Calculated properties

hexagonal ordered Sr₀.₅Ca₀.₅S (P6₃/mmc)
functional: r2SCAN+rVV10
formation energy: -2.4 eV per atom

monoclinic CsAuSe₂S (C2/c)
functional: r2SCAN+rVV10
hole mass (at 14° from [101]): 0.75 m_e
hole mass (along b): 0.96 m_e
hole mass (at 4° from [10−1]): 1.2 m_e

cubic Yb₃SbBr₃ (Pm3̄m)
functional: r2SCAN+rVV10
permittivity at 633 nm (ε1): 6.0
permittivity at 633 nm (ε2): 2.0

β-AlInₓGa₁₋ₓO₃ (x = 0.25)/β-AlInₓGa₁₋ₓO₃ (x = 0.5) heterojunction, (001) orientation, at the in-plane lattice constant of β-AlIn₀.₂₅Ga₀.₇₅O₃
functional: a dielectric-dependent hybrid + spin-orbit coupling
remark: this method failed a lab check: barrier for holes
hole barrier from the first layer into the second: -0.227 eV

Pm3̄n Nb₃Sn (111)/I4/mmm Bi₂O₂Se (101) junction
functional: r2SCAN+rVV10
shortest distance across: 1.86 Å

PtSSe (C2/m), -1.2% biaxial strain in the (100) plane
functional: LDA
calculated band gap: 0.6 eV

tetragonal PdPtCuAu (P4mm)
functional: r2SCAN
field gradient Vzz (Pd): -1.16 ×10²¹ V/m²
field gradient's asymmetry (Pd): 0.00
quadrupole coupling size (Pd): 18.6 MHz
highest NQR line (Pd): 5.57 MHz
field gradient Vzz (Cu): -0.37 ×10²¹ V/m²
field gradient's asymmetry (Cu): 0.00

monoclinic ordered AgGaTe₀.₅Se₁.₅ (C2)
functional: HSE06 + spin-orbit coupling
undoped Seebeck coefficient (900 K): -527 μV/K

tetragonal PtSeCl (P4₂/mmc)
functional: r2SCAN
unscreened plasma energy of free electrons: 4.81 eV
least unscreened plasma energy over polarisations: 0.96 eV
lowest plasmon: 6.20 eV
interband onset: 0.56 eV
sunlight absorbed by an opaque piece: 53 %

monoclinic ZnNiSi₂O₆ (C2/c)
functional: r2SCAN+U
elastic constant (C44): 79.1 GPa
elastic constant (C55): 49.2 GPa
elastic constant (C66): 62.9 GPa
elastic constant (C15): 25.5 GPa
elastic constant (C25): 26.0 GPa
elastic constant (C35): 31.1 GPa

monoclinic Sm₂(CN₂)₃ (C2/m)
functional: HSE06
remark: 4f levels left out
calculated band gap: 3.6 eV

Fm3̄m SrCl₂ (110) grown on Fm3̄m HfO₂ (110)
functional: r2SCAN+rVV10 with HSE06 band edges
valence offset (film less substrate): -1.07 eV
conduction offset (film less substrate): 0.140 eV

cubic tungsten phosphide (Fm3̄m)
functional: HSE06
remark: doubtful: it includes the strain energy of another functional's geometry
formation energy: 0.5 eV per atom

rhombohedral Mg₁₈Zn₈MnO₂₇ (R3̄m)
functional: r2SCAN
bulk modulus: 174 GPa

Rb3Co(NO3)Cl4 (Pnma)
functional: HSE06
sizes of the largest moments within atomic spheres (Co): 2.59 μB

monoclinic Ba₂CuAuAs₂ (C2/m)
functional: PBEsol
shortest distance from As to its first shell of neighbours: 2.442 Å
longest distance from As to its first shell of neighbours: 2.623 Å

rhombohedral PrYO₂ (R3̄m)
functional: TM
volume: 20 Å³ per atom

cubic Cs₂HgTeBr₆ (Fm3̄m)
functional: HSE06
calculated band gap: 0.0 eV

orthorhombic CsVOF₃ (Pbam)
functional: r2SCAN+U
shear modulus: 17.9 GPa
Young's modulus: 45.5 GPa
Poisson ratio: 0.27
density: 4.13 g/cm³
hydrostatic bulk modulus: 29.6 GPa
universal anisotropy index: 1.7

monoclinic arsenic nitride (Cm)
functional: r2SCAN+rVV10
electrons per atom (filled shells, As 4s): 1.8
band centre from the valence band top (filled shells, As 4s): -9.80 eV
electrons per atom (filled shells, As 4p): 3.0
band centre from the valence band top (filled shells, As 4p): -2.43 eV
electrons per atom (filled shells, N 2p): 3.0
band centre from the valence band top (filled shells, N 2p): -6.58 eV

2H-MoSe2 (P63/mmc)
functional: LDA
static dielectric constant: 15
experiment: static permittivity 17.8 (2H, in the basal plane, infrared reflectivity)

AgAu6Al2 (C2/m)
functional: r2SCAN
plasma frequency: 6.22 eV
rms Fermi velocity: 10.0 ×10⁵ m/s
resistivity times mean free path: 13.3 ×10⁻¹⁶ Ω m²
lowest plasma frequency: 5.71 eV
highest plasma frequency: 6.82 eV
resistivity times mean free path along best axis: 11.1 ×10⁻¹⁶ Ω m²

tetragonal BaAg₂Si₂ (I4/mmm)
functional: r2SCAN
elastic constant C33: 115.9 GPa
elastic constant C44: 50.95 GPa
Poisson's ratio (Hill average): 0.260
longitudinal speed of sound in a polycrystal: 4.452 km/s
transverse speed of sound in a polycrystal: 2.536 km/s
elastic Debye temperature: 300.5 K

trigonal CsSnO₆I (P312)
functional: mBEEF
formation energy: -1.3 eV per atom